With r²SCAN, we obtain for Rb2TiWN4 [I-4] a unit cell volume of 297.8 Å³ and a number of atoms in the cell of 16.

With r²SCAN, we obtain for monoclinic Pt2Ga2O7 [P2/m] a unit cell volume of 485.8 Å³ and a number of atoms in the cell of 44.

With r2SCAN+rVV10, we obtain for trigonal Pd2TeSe6 [P-31m] a unit cell volume of 193.0 Å³ and a number of atoms in the cell of 9.

Calculations on MnIrPt14 [Amm2] with r²SCAN yield a unit cell volume (Z = 2) of 486.1 Å³.

With r²SCAN, we obtain for trigonal RbNaBe2As2 [P-3m1] a unit cell volume of 128.7 Å³, a number of atoms in the cell of 6 and a volume per atom of 21.45 Å³.

With r2SCAN+rVV10, we obtain for triclinic C13H10N2O6S [P-1] a unit cell volume (Z = 2) of 617.6 Å³.

With HSE, we obtain for trigonal NaScSe2 [P3m1] a unit cell volume (Z = 1) of 102.0 Å³.

With GGA-PBE, we obtain for AlGa5N6 [P31m] a unit cell volume of 139.2 Å³ and a number of atoms in the cell of 12.

With rev-vdW-DF2, we obtain for NaCl-type InTe a unit cell volume (8 atoms) of 242.8 Å³ and a volume per atom of 30.35 Å³.

Calculations on WMo14Cr [P4/mmm] with r²SCAN yield a unit cell volume (Z = 1) of 247.0 Å³ and a volume per atom of 15.44 Å³.

Calculations on rhombohedral NaNCO [R3m] with SCAN yield a unit cell volume (hexagonal axes, 12 atoms) of 162.1 Å³.

Calculations on rhombohedral NbMo2C2 [R-3m] with HSE yield a unit cell volume (hexagonal axes) of 176.3 Å³ and a number of formula units Z of 3.

Calculations on monoclinic TaWB2 [C2] with MS0 yield a unit cell volume of 85.06 Å³ and a number of formula units Z of 2.

Calculations on Na2Cu5Si4O14 [P-1] with r2SCAN+U yield a unit cell volume of 295.0 Å³ and a number of atoms in the cell of 25.

With r2SCAN+rVV10, we obtain for Na3PaSe4 [P2/c] a unit cell volume of 409.4 Å³, a number of formula units Z of 2 and a volume per atom of 25.59 Å³.

Calculations on hexagonal Sc3NiAl3Si2 [P-62m] with GGA-PBE yield a unit cell volume (9 atoms) of 149.6 Å³ and a volume per atom of 16.62 Å³.

With LDA, we obtain for rhombohedral Mg2NH [R-3m] a unit cell volume (hexagonal axes) of 127.8 Å³, a number of atoms in the cell of 12 and a volume per atom of 10.65 Å³.

With r²SCAN, we obtain for tetragonal KBa2Bi2O7 [I4mm] a unit cell volume (Z = 2) of 405.8 Å³.

With SevenNet-0+D3(BJ) (machine-learned potential), we obtain for orthorhombic LaTlOSe2 [Aem2] a unit cell volume of 467.2 Å³, a number of atoms in the cell of 20 and a volume per atom of 23.36 Å³.

With r2SCAN+D3(BJ), we obtain for BiBa3N [P63/mmc] a unit cell volume of 335.1 Å³, a number of atoms in the cell of 10 and a volume per atom of 33.51 Å³.

Calculations on Cu with RPBE yield a unit cell volume (4 atoms) of 50.03 Å³.

Calculations on PbGeSi2O8 [Immm] with B3LYP yield a unit cell volume (24 atoms) of 236.4 Å³.

With optB88-vdW, we obtain for Ga4N2PAs [I-42m] a unit cell volume of 263.2 Å³, a number of formula units Z of 2 and a volume per atom of 16.45 Å³.

Calculations on K4CoH6 [Im-3m] with r²SCAN yield a unit cell volume (22 atoms) of 457.6 Å³.

With rev-vdW-DF2, we obtain for monoclinic TlBiTeSe [C2/m] a unit cell volume (16 atoms) of 528.9 Å³.

With r2SCAN+rVV10, we obtain for orthorhombic Sr3In2P4 [Pnnm] a unit cell volume (Z = 2) of 479.3 Å³.

With GGA-PBE, we obtain for perovskite CsCdF3 a unit cell volume of 94.15 Å³, a number of formula units Z of 1 and a volume per atom of 18.83 Å³.

With PET-OMAD-S (machine-learned potential), we obtain for tetragonal Cu4TiS4 [I-42m] a unit cell volume (18 atoms) of 299.9 Å³.

With r²SCAN, we obtain for tetragonal SrLa2H4O2 [I4/mmm] a unit cell volume of 294.1 Å³ and a number of atoms in the cell of 18.

With GGA-PBEsol, we obtain for monoclinic Hf2NbC2 [C2/c] a unit cell volume of 281.4 Å³ and a number of formula units Z of 4.

With r2SCAN+rVV10, we obtain for monoclinic PtTeSe4 [C2/m] a unit cell volume of 296.5 Å³, a number of formula units Z of 2 and a volume per atom of 24.71 Å³.

With r²SCAN, we obtain for trigonal CdZn7O8 [P3m1] a unit cell volume of 198.3 Å³ and a number of atoms in the cell of 16.